DFT results

orthorhombic Ga4GeBiAs2 (space group Pmm2, no. 25) by DFT (r2SCAN) => bulk modulus 59 GPa
BaSbO(BO3) (space group Pnma) by hybrid DFT (HSE06) => calculated least direct gap 4.99 eV, calculated band gap with spin-orbit coupling 4.82 eV, calculated least direct gap with spin-orbit coupling 4.97 eV
orthorhombic CaMg6In6 (space group Immm, no. 71) by DFT (r2SCAN) => colour CIELAB (L*) 91, colour CIELAB (a*) -1, colour CIELAB (b*) -1, colour CIELAB (C*) 1
monoclinic Y3LuC3 (space group Cc, no. 9) by DFT (LDA) => calculated band gap 0.43 eV
tetragonal LaMnAuGe2 (space group I-4m2, no. 119) by DFT (r2SCAN) => mean Bader basin volume (La) 22.4 Å³, mean Bader basin volume (Mn) 14.0 Å³, mean Bader basin volume (Au) 23.7 Å³, mean Bader basin volume (Ge) 20.7 Å³
rhombohedral Y2FeIr3 (space group R-3m, no. 166) by DFT (r2SCAN) => bulk modulus 178 GPa
CrZn2 (space group C2/m) by DFT (r2SCAN) => mean Bader basin volume (Cr) 13.0 Å³, mean Bader basin volume (Zn) 14.8 Å³
monoclinic Ba5SnTe6 (space group C2/m, no. 12), tin-on-barium antisite (Sn_Ba), site 4g at 0 0.33 0, in the growth that favours it most by r2SCAN+rVV10 with HSE06 band edges (remark: further charges may be stable) => formation energy with Fermi level at valence band top (charge +1) -0.25 eV, formation energy with Fermi level at valence band top (charge 0) 0.15 eV
orthorhombic Na2YbNb2O7 (space group Imm2, no. 44) by DFT (r2SCAN) => volume 13.1 Å³ per atom
rhombohedral KIn(SeO4)2 (space group R-3, no. 148) by DFT (r2SCAN) => electrons per atom (filled shells, K 3p) 6.0, band centre from the valence band top (filled shells, K 3p) -10.58 eV, electrons per atom (filled shells, In 5s) 0.5, band centre from the valence band top (filled shells, In 5s) -5.82 eV, electrons per atom (filled shells, In 5p) 0.7, band centre from the valence band top (filled shells, In 5p) -4.46 eV
Cu2VTe3 (space group P21/m) by r2SCAN+rVV10 => states at Fermi level with spin-orbit coupling 0.38 per eV per atom
hexagonal Ba3ZnTe2S3(0001) slab (space group P63/m, no. 176) by r2SCAN+rVV10 => surface energy 0.46 J/m²
monoclinic SO3 (space group P21/c, no. 14), +1% uniaxial strain along [001] by SevenNet-0+D3(BJ) (machine-learned potential) => energy relative to the unstrained cell 0.069 meV/atom, uniaxial stress, positive in tension 0.190 GPa
tetragonal Mo2AlSi3 (space group P4mm, no. 99) by DFT (r2SCAN) => field gradient Vzz (Al) -1.77 ×10²¹ V/m², field gradient's asymmetry (Al) 0.00, quadrupole coupling size (Al) 6.28 MHz, highest NQR line (Al) 1.88 MHz
L12 ZrAl3 by DFT (r2SCAN) => states at the Fermi level 0.42 per eV per atom
hexagonal Al2InP3 (space group P6322, no. 182) by GFN1-xTB (tight binding) (remark: without LO-TO splitting) => highest zone-center phonon 302 cm⁻¹
orthorhombic ordered Zr0.5Ti0.5Zn2 (space group Pmmm, no. 47) by r2SCAN+D3(BJ) => formation energy -0.27 eV per atom
In6GaAs6Sb (space group R3m) by BEEF-vdW => formation energy -0.19 eV per atom
orthorhombic TlCuThSe3 (space group Cmcm, no. 63), thallium-on-copper antisite (Tl_Cu) by hybrid DFT (HSE06) (remark: further charges may be stable) => transition level above valence band (+2/0) 0.83 eV, transition level below conduction band (+2/0) 1.43 eV, transition level above valence band (0/-2) 1.94 eV, transition level below conduction band (0/-2) 0.32 eV
monoclinic Ti5Nb3C4 (space group Cm, no. 8) by WC => density of states within about 0.4 eV of the Fermi level 0.671 states/eV per atom
Pb4SeS3 (space group Cmmm) by r2SCAN+rVV10 => electrons per atom (filled shells, Pb 6s) 1.9, band centre from the valence band top (filled shells, Pb 6s) -7.52 eV, electrons per atom (filled shells, Pb 6p) 1.5, electrons per atom (filled shells, Se 4p) 4.6, band centre from the valence band top (filled shells, Se 4p) -2.64 eV, electrons per atom (filled shells, S 3p) 4.7
cuspidine (Ca4Si2O7F2), aluminum at the silicon position (Al_Si), site 4e at 0.23 0.19 0.63 by r2SCAN with HSE06 band edges => zero phonon line (electron capture at charge 0) 5.11 eV, relaxation energy (electron capture at charge 0) 1.46 eV, mean phonon energy (electron capture at charge 0) 61 meV, lower bound on the Huang Rhys factor (electron capture at charge 0) 24.1, classical barrier to nonradiative capture (electron capture at charge 0) 2.28 eV, emission peak if radiative (electron capture at charge 0) 3.65 eV
rhombohedral Fe3Ti(PO4)6 (space group R3, no. 146) by hybrid DFT (HSE06) => calculated least direct gap 0.61 eV
cubic Mn4FeRu3Ni4Ga4 (space group P-43m, no. 215) by BEEF-vdW => density of states within about 0.4 eV of the Fermi level 0.653 states/eV per atom, spin polarisation near the Fermi level 54.88 %, largest spin moment on one atom 3.106 μB